Simulation summary

InGa3 [Pmn2_1, No. 31]
functional: r²SCAN
unit cell volume (8 atoms): 171.8 Å³

GeS2 [Pnnm, No. 58]
functional: r²SCAN
unit cell volume: 133.3 Å³
number of atoms in the cell: 6

CsAgSe [Cmcm, No. 63]
functional: GGA-PBE
unit cell volume (Z = 4): 572.6 Å³

Cu3SbTeS3 [R3m, No. 160]
functional: r²SCAN
volume of the conventional unit cell (hexagonal axes, 24 atoms): 512.2 Å³

HfTi3CN2 [P1, No. 1]
functional: PET-OMAD-S (machine-learned potential)
unit-cell volume: 159.6 Å³
number of formula units Z: 2

FeV2Si2 [P4/mbm, No. 127]
functional: GGA-PBEsol
unit-cell volume: 122.8 Å³
number of atoms in the cell: 10

LaCo5P3 [Cmcm]
functional: r²SCAN
cell volume V (36 atoms): 471.2 Å³
volume per atom: 13.09 Å³

CuAuInAlTe4 [C2, No. 5]
functional: r²SCAN
cell volume: 482.3 Å³
number of formula units Z: 2
volume per atom: 30.14 Å³